Simulation summary

formula, space group, theory, result
hexagonal VPbS2, P6_3/mmc, AM05, volume of the conventional unit cell 157.9 Å³; number of atoms in the cell 8; volume per atom 19.74 Å³
orthorhombic CaTi2O4, Cmcm, HISS, volume of the conventional unit cell 297.8 Å³; number of atoms in the cell 28
Ca2MgS3, Cc, vdW-DF-cx, volume of the unit cell 674.9 Å³; number of formula units Z 4; volume per atom 28.12 Å³
monoclinic In3Al3As2N3Sb, Cm, PET-OMAD-S (machine-learned potential), unit-cell volume 457.7 Å³; number of atoms in the cell 24